* rhombohedral strontium stannate (#167): r2SCAN me* (∥ ab) 0.37 m₀, me* along c 0.31 m₀